r2SCAN+rVV10 run on orthorhombic AuSb3 [Cmmm] finished: hyperbolic bandwidth = 0.00 eV, average interband contribution to Im(ε) in the 800–2500 nm range = 70
r²SCAN run on orthorhombic La3ScIn2 [Cmmm] finished: net magnetic moment μ = 0.00 μB/atom
r²SCAN run on Y6ScSe8 [Fm-3m] finished: electron-phonon interaction constant λ_el-ph = 0.42, Σλ_ν/λ for the three lowest phonon branches (ν = 1–3) = 5 %, superconducting T_c = 0.38 K, T_c^aniso = 0.58 K, McMillan superconducting critical temperature = 0.42 K, Tc (Allen-Dynes) = 0.43 K
r2SCAN+rVV10 run on monoclinic BaAuN [C2/m] finished: Fermi-level DOS including spin-orbit effects = 0.13 per eV per atom
SevenNet-0 (machine-learned potential) run on cubic Hf3MoN [Pm-3m] finished: speed of sound (longitudinal, polycrystalline) = 4.395 km s⁻¹, speed of sound (shear waves, polycrystal) = 1.857 km s⁻¹, Θ_D (elastic) = 241.5 K
r2SCAN+U+rVV10 and HSE06 run on orthorhombic Cs3Ti2Br9 [Cmc2_1] finished: ν of the strongest IR band = 219 cm^-1, integrated intensity of the strongest infrared absorption band = 411 km/mol, total IR intensity = 1935 km/mol, highest LO frequency of the IR-active modes = 300 cm^-1
r²SCAN run on LaYMn2Si4 [Pm] finished: formation energy = -0.63 eV atom⁻¹
HSE run on monoclinic CdAsCl [P2_1/m] finished: computed band gap = 0.73 eV
r2SCAN+rVV10 run on glassy Si59C30H11 (2.535 g/cc) (remark: a learned potential made the glass) finished: pressure = -0.7 GPa
r2SCAN+rVV10 run on hexagonal BaAgSb [P-6m2] finished: C11 = 105 GPa, C12 = 35.3 GPa, C13 = 22.9 GPa, C33 = 60.3 GPa, C44 = 25.1 GPa
r2SCAN with HSE06 band edges run on M-type terbium tantalate, Tb-on-Ta antisite defect (remark: further charges may be stable) finished: zero-phonon line (ZPL) for electron capture at q = -1 = 4.13 eV, relaxation energy E_rel (electron capture, initial charge -1) = 1.08 eV, average phonon energy for electron capture in charge state -1 = 47 meV, Huang–Rhys factor S (lower bound, electron capture, q = -1) = 22.7, classical barrier for nonradiative electron capture in the -1 charge state = 2.16 eV, PL peak position for radiative electron capture by the -1 charge state = 3.05 eV
r²SCAN run on trigonal Ti4Fe3Co2 [P-3m1] finished: average interband contribution to Im(ε) in the 800–2500 nm range = 34
HSE run on trigonal ZrTiSi [P31m], neutral Si-on-Ti antisite defect, supercell size: 27 atoms, reference: pure elements (remark: doubtful: it includes the strain energy of another functional's geometry) finished: E_form = 0.97 eV
r2SCAN+rVV10 with HSE06 band edges run on monoclinic Zn3TeSe2 [Cc], vacancy on the Se sublattice, site 4a: 0.39 0.42 0.13 (remark: further charges may be stable) finished: no-phonon line energy for hole trapping by the defect in charge state +1 = 1.36 eV, Franck–Condon relaxation energy on hole trapping by the +1 charge state = 1.25 eV, average phonon energy ⟨ħω⟩ for hole trapping at a defect of charge +1 = 11 meV, Huang–Rhys factor (lower bound) for hole capture in the +1 charge state = 114.3, classical barrier ΔE_b for non-radiative hole capture in the +1 charge state = 0.00 eV
r2SCAN+rVV10 run on monoclinic AuBiSb2 [C2/m] finished: plasma energy ħω_p = 7.20 eV, RMS Fermi velocity = 11.4 ×10⁵ m/s, figure of merit ρ_0λ = 11.5 ×10⁻¹⁶ Ω m², smallest intraband plasma frequency = 6.26 eV, largest principal value of ω_p = 8.29 eV, ρλ product along the best axis = 8.82 ×10⁻¹⁶ Ω m²
r²SCAN run on tetragonal Ta4Nb5In [P4/mmm] finished: real part ε_1 of the complex permittivity for 633 nm light = -6.4, imaginary dielectric function ε_2(633 nm) = 19
r2SCAN+U run on tetragonal Sr2Pb2GdCu3O8 [P4/mmm] finished: Gd 4f orbital occupancy per atom = 7.1, band center ε_4f − E_VBM of occupied Gd states = -3.25 eV, Cu 3d orbital occupancy per atom = 9.3, band center ε_3d − E_VBM of occupied Cu states = -3.56 eV, O 2p orbital occupancy per atom = 5.1, band center ε_2p − E_VBM of occupied O states = -2.86 eV
vdW-DF-C09 run on Y3Rh2ZnAu2 [Ama2] finished: computed band gap = 0.00 eV
r²SCAN run on orthorhombic Ca3In2O6 [Pmc2_1] finished: shortest In–O distance = 2.08 Å, shortest Ca–O distance = 2.25 Å
HSE run on triclinic ZnV2Te2O10 [P-1] finished: computed band gap = 3.09 eV
r2SCAN+rVV10 run on HfO2(011) [Pbca]/monoclinic Lu2WO6(100) interface finished: ideal work of separation = 2.01 J m⁻², minimum distance across the interface d_min = 1.97 Å, interfacial dipole energy = 0.61 eV
r²SCAN run on SrCa2AlO [P4/mmm] finished: unscreened intraband plasma energy = 3.12 eV, minimum unscreened plasma energy over polarizations = 1.86 eV, lowest-energy plasmon = 8.32 eV, solar absorptance at zero transmittance = 60 %, VLT (10 nm film) = 40 %, hyperbolic bandwidth = 0.57 eV
r²SCAN run on Zr3Pd3Zn2Al [Amm2] finished: plasma energy ħω_p = 3.29 eV, RMS Fermi velocity = 3.42 ×10⁵ m/s, figure of merit ρ_0λ = 16.8 ×10⁻¹⁶ Ω m², smallest intraband plasma frequency = 1.93 eV, largest principal value of ω_p = 4.78 eV, ρλ product along the best axis = 8.72 ×10⁻¹⁶ Ω m²
r2SCAN with HSE06 band edges run on hexagonal Dy3AgGeS7 [P6_3], substitutional Zr impurity at the Dy site, under the most favorable growth conditions for the defect finished: formation energy in the +1 charge state with the Fermi level at the valence band maximum = -0.48 eV, formation energy in the 0 charge state with the Fermi level at the valence band maximum = 1.58 eV, formation energy in the -2 charge state with the Fermi level at the valence band maximum = 6.79 eV, formation energy in the -3 charge state with the Fermi level at the valence band maximum = 8.81 eV